Formula; Symmetry; Functional; max. EO coefficient rij [pm/V]; Largest EO figure of merit n³r [pm/V]; Maximum n³r/ε with ε along the applied field [pm/V]
C4H8ClLiO2; P212121; r2SCAN and r2SCAN+rVV10; 0.31; 1.14; 0.30
Y6ZnGe2S14; P3; r2SCAN; 2.12; 36.9; 1.91
SrBiO₅N; Cm, monoclinic; r2SCAN; 2.05; 12.9; 1.30
AsS₂; P2₁, monoclinic; r2SCAN and r2SCAN+rVV10; 3.77; 65.3; 8.80